Simulation summary

Formula  Symmetry  Method  Result
cubic MnRuNiGa  F-43m  LDA  unit-cell volume (Z = 4) 193.4 Å³
tetragonal Ti4RuAu  P4/mmm  PBEsol  volume of the unit cell 93.85 Å³; number of atoms in the cell 6
cubic tantalum mononitride  -  MACE-MPA-0 (machine-learned potential)  cell volume V (8 atoms) 87.98 Å³
SrRuPdAs2  I-4m2  r²SCAN  cell volume (Z = 2) 203.2 Å³
rhombohedral TiGa3O6  R3  vdW-DF-cx  cell volume (hexagonal axes, Z = 3) 308.1 Å³
K2OsI6  I4/mmm  r²SCAN+rVV10  volume of the unit cell (18 atoms) 674.6 Å³
rhombohedral NaGdTi16Ge14O48  R3  r²SCAN+U+rVV10  unit cell volume (hexagonal axes) 3214 Å³; number of atoms in the cell 240; volume per atom 13.39 Å³
monoclinic HgPtO2  C2/m  r²SCAN+rVV10  unit cell volume 116.7 Å³; number of formula units Z 2
In3AlSb3As  Pmm2  r²SCAN  volume of the unit cell 254.1 Å³; number of formula units Z 1
orthorhombic YFe4Si2  Pnnm  r²SCAN  unit cell volume 199.2 Å³; number of atoms in the cell 14
trigonal ZrNiAgAl  P-3m1  LDA  unit cell volume (8 atoms) 126.4 Å³; volume per atom 15.80 Å³
YAgSe2  P212121  r²SCAN  unit cell volume (16 atoms) 398.7 Å³
Mg3As2  C2/m  PBEsol  volume of the conventional unit cell (Z = 2) 210.2 Å³
tetragonal Pr2MgPd2  P4/mbm  r²SCAN  conventional cell volume 244.1 Å³; number of formula units Z 2
body-centered cubic ruthenium metal  -  MACE-MPA-0 (machine-learned potential)  cell volume (2 atoms) 28.92 Å³
cubic Y3AlN4  P-43m  PET-MAD-S 1.6 (machine-learned potential)  unit-cell volume (Z = 1) 128.2 Å³
orthorhombic ScIn3Bi2O4  Amm2  PBEsol  unit cell volume 369.7 Å³; number of formula units Z 2
hexagonal Co2Al5  P63/mmc  vdW-DF2  unit cell volume 403.5 Å³; number of formula units Z 4
orthorhombic LiCaP7  P212121  r²SCANh  cell volume (36 atoms) 869.4 Å³
tetragonal Zn15SnGe8Si8As32  P-4  r²SCANh  unit cell volume 1427 Å³; number of formula units Z 1
monoclinic Cu2Sc2S3Se  C2  PET-OMat-S (machine-learned potential)  conventional cell volume (16 atoms) 350.8 Å³
monoclinic RaPd2Ga2  C2/c  r²SCAN  conventional cell volume (Z = 4) 482.8 Å³
trigonal LiAu2  P-3m1  PET-OMat-S (machine-learned potential)  unit-cell volume (Z = 1) 49.48 Å³
TiNb2Co2NiSi3  P3m1  r²SCAN  cell volume V 130.4 Å³; number of formula units Z 1
orthorhombic Sc2GaP  Cmcm  HISS  unit cell volume 310.4 Å³; number of atoms in the cell 16
rhombohedral Bi2As2STe5  R3m  rVV10  cell volume V (hexagonal axes) 931.2 Å³; number of formula units Z 3
tetragonal Cs3RbTe2  P-4m2  vdW-DF3-opt1  volume of the conventional unit cell 327.3 Å³; number of formula units Z 1
cubic Cu4I3Br  P-43m  PBEsol  cell volume V 201.3 Å³; number of atoms in the cell 8; volume per atom 25.16 Å³
monoclinic RbKCa4Cl10  C2/m  r²SCAN+rVV10  unit cell volume 1104 Å³; number of formula units Z 2
trigonal AlIn2Ga9N12  P31m  PET-OMat-S+D3(BJ) (machine-learned potential)  unit cell volume 289.7 Å³; number of formula units Z 1
rhombohedral Mn2Al2C3  R-3m  PBEsol  cell volume V (hexagonal axes) 218.8 Å³; number of atoms in the cell 21
monoclinic MgCu47Sn16  Cm  r²SCAN  cell volume (Z = 2) 1814 Å³